Simulation summary

formula; symmetry; system; method; frequency below which phonons contribute 50% of κ_L in 100 nm grains [1/cm]; frequency below which phonons contribute 90% of κ_L in 100 nm grains [1/cm]
cubic Ge3Sb4O12; No. 220; at 600 K; r²SCAN; 37; 139
monoclinic SrGa2O4; No. 14; at 300 K; r²SCAN; 46; 210
tetragonal CaLa2S4; No. 122; at 300 K; r²SCAN; 52; 157
monoclinic ordered AuGaSe1.5S0.5; No. 5; at 600 K; r²SCAN; 23; 110
orthorhombic Cu2MgSiSe2S2; No. 42; at 600 K; r²SCAN; 46; 145
monoclinic La2NI3; No. 12; at 300 K; r²SCAN+rVV10; 42; 138
trigonal BaRhIrO6; No. 149; at 300 K; r²SCAN; 67; 252
monoclinic ZnSnGe2O6; No. 15; at 300 K; r²SCAN; 81; 352